First-principles data

tetragonal Al2CS in P-4m2; r2SCAN; ratio of bulk modulus to shear modulus: 1.64; speed of sound (longitudinal): 9.10 km s⁻¹; S-wave velocity VS: 5.28 km s⁻¹; average elastic wave velocity vm: 5.86 km s⁻¹; Debye temp.: 704 K; minimum phonon thermal conductivity: 1.8 W/(m·K)
hexagonal SrPt4Ga6 in P-6m2; r2SCAN (remark: metallic, and in good metals electrons carry most of the heat); ratio of bulk modulus to shear modulus: 3.37; speed of sound (longitudinal): 4.06 km s⁻¹; S-wave velocity VS: 1.87 km s⁻¹; average elastic wave velocity vm: 2.11 km s⁻¹; Debye temp.: 242 K; minimum phonon thermal conductivity: 0.65 W/(m·K)
monoclinic MnFe2AlC in C2/m; r2SCAN (remark: metallic, and in good metals electrons carry most of the heat); ratio of bulk modulus to shear modulus: 1.50; speed of sound (longitudinal): 6.84 km s⁻¹; S-wave velocity VS: 4.06 km s⁻¹; average elastic wave velocity vm: 4.50 km s⁻¹; Debye temp.: 593 K; minimum phonon thermal conductivity: 1.6 W/(m·K)
tetragonal Pd5HgP in P4/mmm; r2SCAN (remark: metallic, and in good metals electrons carry most of the heat); ratio of bulk modulus to shear modulus: 3.36; speed of sound (longitudinal): 4.45 km s⁻¹; S-wave velocity VS: 2.05 km s⁻¹; average elastic wave velocity vm: 2.31 km s⁻¹; Debye temp.: 275 K; minimum phonon thermal conductivity: 0.76 W/(m·K)
cubic Ti3GaC in Pm-3m; r2SCAN (remark: metallic, and in good metals electrons carry most of the heat); ratio of bulk modulus to shear modulus: 1.55; speed of sound (longitudinal): 7.62 km s⁻¹; S-wave velocity VS: 4.49 km s⁻¹; average elastic wave velocity vm: 4.97 km s⁻¹; Debye temp.: 611 K; minimum phonon thermal conductivity: 1.6 W/(m·K)
monoclinic ZrTaPt4 in C2/m; r2SCAN (remark: metallic, and in good metals electrons carry most of the heat); ratio of bulk modulus to shear modulus: 2.81; speed of sound (longitudinal): 4.39 km s⁻¹; S-wave velocity VS: 2.16 km s⁻¹; average elastic wave velocity vm: 2.42 km s⁻¹; Debye temp.: 282 K; minimum phonon thermal conductivity: 0.74 W/(m·K)
orthorhombic Fe6AlSi5 in Immm; r2SCAN (remark: metallic, and in good metals electrons carry most of the heat); ratio of bulk modulus to shear modulus: 1.61; speed of sound (longitudinal): 8.51 km s⁻¹; S-wave velocity VS: 4.96 km s⁻¹; average elastic wave velocity vm: 5.51 km s⁻¹; Debye temp.: 754 K; minimum phonon thermal conductivity: 2.2 W/(m·K)
trigonal ordered W0.5Mo0.5Se1.5S0.5 in P3m1; r2SCAN+rVV10; ratio of bulk modulus to shear modulus: 1.40; speed of sound (longitudinal): 3.70 km s⁻¹; S-wave velocity VS: 2.24 km s⁻¹; average elastic wave velocity vm: 2.47 km s⁻¹; Debye temp.: 271 K; minimum phonon thermal conductivity: 0.62 W/(m·K)